When MoNi<sub>4</sub> in contact with O-terminated diamond(001) is calculated with r²SCAN, the energy per unit interface area is -0.67 J m⁻².